* Pd4Cu3 [R-3m]: r2SCAN meta-GGA mean Bader basin volume (Pd) 15.3 Å³, mean Bader basin volume (Cu) 11.5 Å³
* Mg3P2 (trimagnesium diphosphide) [P4_2/nmc]: r2SCAN meta-GGA mean Bader basin volume (Mg) 6.7 Å³, mean Bader basin volume (P) 44.3 Å³
* SrCaMnNbO6 [I-4m2]: r2SCAN+U mean Bader basin volume (Sr) 15.9 Å³, mean Bader basin volume (Ca) 12.9 Å³, mean Bader basin volume (Mn) 7.3 Å³, mean Bader basin volume (Nb) 8.5 Å³, mean Bader basin volume (O) 13.1 Å³
* UCs4Se4 [I-42m]: r2SCAN+rVV10 mean Bader basin volume (Cs) 41.5 Å³, mean Bader basin volume (U) 23.5 Å³, mean Bader basin volume (Se) 49.3 Å³
* PtLa3Te2 [I4/mmm]: r2SCAN+rVV10 mean Bader basin volume (La) 23.8 Å³, mean Bader basin volume (Pt) 37.7 Å³, mean Bader basin volume (Te) 41.7 Å³
* Ca2Pt4Zn5 [Fmmm]: r2SCAN meta-GGA mean Bader basin volume (Ca) 14.0 Å³, mean Bader basin volume (Pt) 24.7 Å³, mean Bader basin volume (Zn) 15.0 Å³
* Cs2RbSiF7 [Cmmm]: r2SCAN meta-GGA mean Bader basin volume (Cs) 33.5 Å³, mean Bader basin volume (Rb) 26.1 Å³, mean Bader basin volume (Si) 2.3 Å³, mean Bader basin volume (F) 15.0 Å³
* Bi5Ba5O13 [C2]: r2SCAN meta-GGA mean Bader basin volume (Ba) 24.8 Å³, mean Bader basin volume (Bi) 19.5 Å³, mean Bader basin volume (O) 15.4 Å³